La<sub>3</sub>MnSi<sub>2</sub> (Pnma)
functional: r²SCAN
magnetisation: 0.16 T
spin polarisation at Fermi level: -55 %

ScAgAl (P-6m2)
functional: r²SCAN
magnetisation: 0.053 T
spin polarisation at Fermi level: 37 %

Eu<sub>5</sub>SiO<sub>4</sub>Cl<sub>6</sub> (C2/c)
functional: r²SCAN
magnetisation: 1.22 T

ZnInF<sub>6</sub> (R-3)
functional: r²SCAN
magnetisation: 0.11 T
spin polarisation at Fermi level: -100 %

FePt (I41/amd)
functional: r²SCAN
magnetisation: 1.50 T
spin polarisation at Fermi level: -63 %
experiment: FePt (P4/mmm): saturation magnetisation = 1.43 T (298 K)

Mn<sub>2</sub>CrGa (Fm-3m)
functional: r²SCAN
magnetisation: 0.84 T
spin polarisation at Fermi level: -26 %

double perovskite La<sub>2</sub>NiIrO<sub>6</sub>
functional: r²SCAN
magnetisation: 0.28 T
spin polarisation at Fermi level: -98 %

Mn3FeO8 (R-3m)
functional: r2SCAN+U+rVV10
magnetisation: 1.03 T

Mn<sub>2</sub>C (P-31m)
functional: r²SCAN
magnetisation: 1.97 T
spin polarisation at Fermi level: -39 %

V<sub>3</sub>Mn<sub>4</sub>Al (Pmmm)
functional: r²SCAN
magnetisation: 0.44 T
spin polarisation at Fermi level: 58 %

La<sub>3</sub>Mg<sub>4</sub>Sn<sub>4</sub> (Immm)
functional: r²SCAN
magnetisation: 0.027 T
spin polarisation at Fermi level: 29 %

CrRh<sub>3</sub>Ir<sub>2</sub> (P2<sub>1</sub>/m)
functional: r²SCAN
magnetisation: 0.14 T
spin polarisation at Fermi level: 13 %

K2CrPuS4 (P2/m)
functional: r²SCAN
magnetisation: 0.49 T
spin polarisation at Fermi level: 100 %

K<sub>3</sub>OsO<sub>4</sub>(OH)<sub>2</sub> (P2<sub>1</sub>/m)
functional: r²SCAN
magnetisation: 0.067 T

Ca<sub>3</sub>PuHf<sub>2</sub>N<sub>6</sub> (C2/m)
functional: r²SCAN
magnetisation: 0.28 T

Ce<sub>9</sub>Ni<sub>26</sub>P<sub>12</sub> (P-6m2)
functional: r²SCAN
magnetisation: 0.027 T
spin polarisation at Fermi level: 22 %

B2 ZrCo (Pm-3m)
functional: r²SCAN
magnetisation: 0.35 T
spin polarisation at Fermi level: 56 %

Cr<sub>3</sub>Ni<sub>12</sub>Al (P4/mmm)
functional: r²SCAN
magnetisation: 0.38 T
spin polarisation at Fermi level: 86 %

Y<sub>3</sub>Fe<sub>7</sub>Co<sub>2</sub> (R-3m)
functional: r²SCAN
magnetisation: 1.14 T
spin polarisation at Fermi level: -51 %

Ni2S3 (R-3)
functional: r²SCAN
magnetisation: 0.007 T
spin polarisation at Fermi level: 51 %

Mn<sub>2</sub>Pd<sub>9</sub>In (P4/mmm)
functional: r²SCAN
magnetisation: 0.63 T
spin polarisation at Fermi level: -37 %

La<sub>2</sub>Y<sub>2</sub>Ge<sub>2</sub>O (I4/mmm)
functional: r²SCAN
magnetisation: 0.10 T
spin polarisation at Fermi level: 47 %

Ba3Sr3PuO8 (R-3m)
functional: r²SCAN
magnetisation: 0.16 T

HfMn<sub>3</sub>Pt<sub>12</sub> (P4/mmm)
functional: r²SCAN
magnetisation: 0.66 T
spin polarisation at Fermi level: 17 %